When the (131) surface plane of Y₂Se₃ (yttrium(III) selenide) in C2/m is calculated with the study of adsorption in HSE06+D4 (starting from r2SCAN's structures), the E_ads(S) from HSE06+D4 is -0.38 eV.